Computed values

NiCuAl (space group No. 107)
functional: PBE
unit cell volume: 73.10 Å³
number of atoms in the cell: 6

SnHfO₄ (space group No. 216)
functional: PBE
unit cell volume (24 atoms): 731.0 Å³
volume per atom: 30.46 Å³

Heusler Co2MnSi (space group Fm-3m)
functional: r2SCAN
unit cell volume (16 atoms): 174.7 Å³

sulvanite-type Cu₃TaSe₄
functional: r2SCAN
volume of the unit cell: 181.3 Å³
number of formula units Z: 1

LiInSi2Se6 (space group Cc)
functional: r2SCAN+rVV10
conventional cell volume (Z = 4): 1052 Å³

Pb₂ScNbO₆ (space group No. 123)
functional: PBE
unit cell volume (10 atoms): 138.7 Å³
volume per atom: 13.87 Å³

K₂Li₂CuPdS₄ (space group No. 8)
functional: r2SCAN
cell volume V: 429.1 Å³
number of formula units Z: 2
volume per atom: 21.46 Å³

Pt₂Pd₂In (space group No. 71)
functional: PBEsol
unit cell volume (Z = 2): 156.4 Å³